DFT results

With DFT-r2SCAN, we obtain for Zn(ClO2)2 (space group P-1) a unit cell volume (Z = 1) of 98.77 Å³ and a volume per atom of 14.11 Å³.
With DFT-HSE06, we obtain for Cd2Ba (space group Imma) a unit cell volume of 392.9 Å³, a number of atoms in the cell of 12 and a volume per atom of 32.74 Å³.
Calculations on Pu2LiKCl8 (space group P2/m) with r2SCAN+U yield a unit cell volume of 360.1 Å³, a number of formula units Z of 1 and a volume per atom of 30.01 Å³.
Calculations on In3B2As5 (space group Imm2) with DFT-PBEsol yield a unit cell volume of 426.6 Å³, a number of formula units Z of 2 and a volume per atom of 21.33 Å³.
With rev-vdW-DF2, we obtain for HF (space group Cmc21) (remark: doubtful) a unit cell volume (8 atoms) of 71.43 Å³ and a volume per atom of 8.929 Å³.
With DFT-PBEsol, we obtain for Sc6CuAuAl4 (space group I4/mmm) a unit cell volume of 444.2 Å³ and a number of atoms in the cell of 24.
With MACE-MPA-0 (machine-learned potential), we obtain for IrMn2 (space group C2/m) a unit cell volume of 146.9 Å³, a number of formula units Z of 4 and a volume per atom of 12.24 Å³.
With r2SCAN+D4, we obtain for W4P3Te2 (space group R3m) a unit cell volume (hexagonal axes) of 480.9 Å³ and a number of formula units Z of 3.
With DFT-PBEsol, we obtain for CoPSe (space group P21/c) a unit cell volume of 173.4 Å³ and a number of atoms in the cell of 12.
With PET-OMat-S (machine-learned potential), we obtain for Al3Cu4W (space group P4/mmm) a unit cell volume of 106.5 Å³ and a number of formula units Z of 1.
With DFT-HSE06, we obtain for Pt2CuZn (space group P4/mmm) a unit cell volume of 55.76 Å³ and a number of formula units Z of 1.
Calculations on PdTlSb2O8 (space group Immm) with DFT-r2SCAN yield a unit cell volume (24 atoms) of 300.7 Å³ and a volume per atom of 12.53 Å³.
Calculations on Rb2Sb2Al2O7 (space group P-3m1) with SevenNet-0 (machine-learned potential) yield a unit cell volume (13 atoms) of 245.3 Å³.
Calculations on FeScAsTe (space group P3m1) with DFT-r2SCAN yield a unit cell volume (4 atoms) of 92.68 Å³.
Calculations on FeF3 (space group Pm-3m) with r2SCAN+U yield a unit cell volume (4 atoms) of 57.28 Å³.
With DFT-r2SCAN, we obtain for Pt2CoZr (space group I4/mmm) a unit cell volume of 124.4 Å³ and a number of atoms in the cell of 8.